- PtPdSeS3 (space group Cm): rev-vdW-DF2 formation energy per atom -0.35 eV atom⁻¹
- orthorhombic AlWB4 (space group Immm, no. 71): r2SCAN free-carrier plasma frequency 5.94 eV, rms Fermi velocity ⟨v_F²⟩^(1/2) 6.02 ×10⁵ m/s, ρ_0λ product 9.41 ×10⁻¹⁶ Ω m², smallest principal plasma frequency 5.10 eV, maximum plasma frequency 6.71 eV, ρ × λ (best axis) 8.03 ×10⁻¹⁶ Ω m²
- triclinic MnNi2GeO6 (space group P-1, no. 2): r²SCAN+U maximum magnetic moment on an individual atom 2.56 Bohr magnetons, J_s 0.12 T, energy advantage of parallel spin alignment over the best alternative arrangement -43 meV per magnetic atom
- RuCo2Ni (space group Cm), +1.5% shear strain between [100] and [010]: PBEsol avg. NN distance r_NN 2.460 angstrom, minimum distance from Ru to its nearest neighbors 2.490 angstrom, distance from ruthenium to the furthest atom in its first coordination sphere 2.554 angstrom